Computed values

| Compound | Space group | Case | Method | Remark | Result |
|---|---|---|---|---|---|
| LiBeSb | F-43m | - | hybrid DFT (HSE06) | - | calculated band gap E_g 1.30 eV |
| Mg4HgO5 | C2/m | - | hybrid DFT (HSE06) | doubtful: it includes the strain energy of another functional's geometry | ΔE_f -2.20 eV/atom |
| BaPd3Sb | Imma | - | DFT (r2SCAN) | - | spectral width of the hyperbolic regime 0.00 eV; average interband ε₂ between 800 and 2500 nm 21 |
| Ba2HfZrSe6 | Fm-3m | - | r2SCAN+rVV10 | - | effective mass of electrons 0.24 m0 |
| ZnScInS4 | Imma | - | DFT (r2SCAN) | - | bulk-to-shear modulus ratio 2.36; longitudinal wave speed c_L 5.61 km/s; transverse elastic wave velocity v_t 2.92 km/s; average sound speed v_avg 3.27 km/s; Debye temperature 352 K; minimal lattice thermal conductivity (k_min) 0.83 W/mK |
| FeRu2B3 | R32 | - | RPA@r2SCAN | - | mixing energy relative to RuB and FeB in the P-6m2 structure 21.07 meV per atom |
| Sc2Ge2O7 | Fd-3m | - | hybrid DFT (HSE06) | - | calculated smallest direct gap 5.70 eV; calculated band gap including spin-orbit coupling 5.60 eV |
| T′-phase Sm2CuO4 | - | - | DFT (r2SCAN) | - | hole effective mass m_h* in the (001) plane 0.33 m0 |
| CsTa28Nb16Bi8 | P4/mmm | element: Cs | r2SCAN, harmonic | - | lowest Γ-point optical phonon frequency (r2SCAN, negative if imaginary) 17 cm-1; highest Γ-point phonon frequency without LO-TO splitting (r2SCAN) 229 cm-1; r2SCAN frequency of the softest cell-doubling mode (imaginary shown as negative) 4 cm-1; largest-magnitude imaginary frequency in the r2SCAN phonon spectrum (shown as negative, 0 if none) 0 cm-1; maximum phonon energy ħω_max (r²SCAN) 230 cm-1; r2SCAN phonon frequency averaged over all modes 124 cm-1 |
| Ba3In2O4S2 | I4/mmm | - | hybrid DFT (HSE06) | - | calculated band gap E_g 1.29 eV |
| Li6Ru2O7 | P-1 | - | r2SCAN with spin–orbit coupling | - | spin contribution to the magnetization 0.34 T |
| Cd(H2PO2)2 | C2/c | - | r2SCAN+rVV10 | without LO-TO splitting | ω_max(Γ) 2442 cm-1 |
| La8PtAg2 | C2/m | - | DFT (r2SCAN) | - | Fermi-level density of states 0.81 per eV per atom |
| CaCu2F8 | I422 | - | DFT (r2SCAN) | - | bulk-to-shear modulus ratio 5.56; longitudinal wave speed c_L 3.64 km/s; transverse elastic wave velocity v_t 1.38 km/s; average sound speed v_avg 1.57 km/s; Debye temperature 198 K; minimal lattice thermal conductivity (k_min) 0.64 W/mK |
| LiGaS2 | Pna21 | holes | HSE06 with spin–orbit coupling | - | (PF/τ)_max (300 K) 8.0 ×10¹⁰ W/(m K² s); (PF/τ)_max (600 K) 22 ×10¹⁰ W/(m K² s); (PF/τ)_max (900 K) 32 ×10¹⁰ W/(m K² s) |
| FeSe2O5 | C2/c | - | r2SCAN+U | - | energy separation to the next valence band of the same spin 0.00 eV |
| Sr4LaTe5 | I4/mmm | - | r2SCAN+rVV10 | - | bulk elastic modulus 41 GPa |
| Rb2NbSeBrCl4 | I4mm | - | DFT (r2SCAN) | - | mean atomic volume 30.3 Å³/atom |
| SrIrGe2 | Cmcm | - | DFT (r2SCAN) | - | distance between the nearest iridium and germanium atoms 2.42 Å; distance between the nearest strontium and germanium atoms 3.27 Å |
| LiScSiO4 | Pnma | neutral O vacancy, O-rich | DFT (r2SCAN) | - | E_form 6.04 eV |
| La2Zn3InAl4 | P-4m2 | - | DFT (r2SCAN) | - | stiffness coefficient c11 134 GPa; stiffness coefficient c12 31.1 GPa; stiffness coefficient c13 54.9 GPa; stiffness coefficient c33 125 GPa; stiffness coefficient c44 63.1 GPa; stiffness coefficient c66 53.7 GPa |
| beta-CeS2 | - | at 600 K | DFT (r2SCAN) | - | frequency at 50% cumulative lattice thermal conductivity 51 cm-1; frequency at 90% cumulative lattice thermal conductivity 126 cm-1 |
| Cu3Nb2O8 | P-1 | - | DFT (r2SCAN) | - | stiffness coefficient c24 27.7 GPa; stiffness coefficient c25 10.7 GPa; stiffness coefficient c26 0.2 GPa; stiffness coefficient c34 30.1 GPa; stiffness coefficient c35 35.6 GPa; stiffness coefficient c36 -1.2 GPa |
| Sr2InIrO6 | Fm-3m | - | DFT (r2SCAN) | - | site-averaged Ir spin moment (incl. induced contributions) 1.98 μB |